Calculated properties

NiGe2 (Cmce) by r2SCAN → phonon energy below which half of the resistivity at 77 K lies 14 meV
D019 Ti3Ga (P63/mmc) by r2SCAN → phonon energy below which half of the resistivity at 77 K lies 20 meV
YRhGe (Pnma) by r2SCAN → phonon energy below which half of the resistivity at 77 K lies 12 meV
Ba2ZnIn3 (Cm) by r2SCAN → phonon energy below which half of the resistivity at 77 K lies 8.6 meV